Simulation summary

r2SCAN+U predicts that orthorhombic perovskite sodium manganese trifluoride has a conduction-band effective mass of 0.54 mₑ.

r²SCAN predicts that a Hf3C2(11-20) slab (R-3m) (thickness t = 4.9 Å) has a mean nearest-neighbour (NN) spacing of 2.159 Å, a geometric slab thickness excluding atomic radii of 3.130 Å and a shortest interatomic contact of 2.098 Å.